Computed values

| Crystal | Symmetry | Case | Theory | Result |
|---|---|---|---|---|
| Ba5Nb2O10 | Cmc21 | (110) surface, ending in half a plane of Ba4O2 over O | r2SCAN | outward relaxation of surface O atoms relative to the slab center -0.05 angstrom |
| Chevrel-phase Mo₆HgS₈ | - | (011̄2) surface, terminated by S over S and Mo | r2SCAN | outward relaxation of surface S atoms relative to the slab center 0.07 angstrom |
| La2AuSn2 | C2/m | (001) surface, ending in La over Sn | r2SCAN | outward relaxation of surface La atoms relative to the slab center -0.06 angstrom |
| AlB2-type NbB2 | P6/mmm | (10-11) surface, ending in B over Nb | r2SCAN | outward relaxation of surface B atoms relative to the slab center -0.06 angstrom |
| Co₇Sc₄Ge₆ | Im3̄m | (100) surface, terminated by a half-occupied layer of Sc₄Co₂ over Ge | r2SCAN | outward relaxation of surface Sc atoms relative to the slab center -0.24 angstrom; outward relaxation of surface Co atoms relative to the slab center -0.23 angstrom |
| Ca₄N₂S | Cmcm | (001) surface, terminated by a half-occupied layer of CaS over Ca | r2SCAN | outward relaxation of surface S atoms relative to the slab center -0.26 angstrom; outward relaxation of surface Ca atoms relative to the slab center -0.12 angstrom |
| CuNb₄Si | P4/mcc | (100) surface, terminated by a half-occupied layer of Cu over Nb | r2SCAN | outward relaxation of surface Cu atoms relative to the slab center 0.01 angstrom |
| rock-salt MgSe | Fm-3m | (311) surface, ending in half a plane of Mg over Se | r2SCAN | outward relaxation of surface Mg atoms relative to the slab center -0.54 angstrom |
| HgAg₂SiS₄ | I4̄2m | (001) surface, terminated by a half-occupied layer of Ag over 2 S | r2SCAN | outward relaxation of surface Ag atoms relative to the slab center -1.14 angstrom |
| Bi₃SbSe₃ | P2₁/m | (101̄) surface, terminated by Bi over Sb | r²SCAN+rVV10 | outward relaxation of surface Bi atoms relative to the slab center -0.13 angstrom |
| ZnPt₃Sc₄ | R3̄m | (101̄1) surface, terminated by a half-occupied layer of Zn over Sc | r2SCAN | outward relaxation of surface Zn atoms relative to the slab center -0.04 angstrom |
| TaYbSr₂O₆ | P2₁/c | (101̄) surface, terminated by O over O and O | r2SCAN | outward relaxation of surface O atoms relative to the slab center -0.36 angstrom |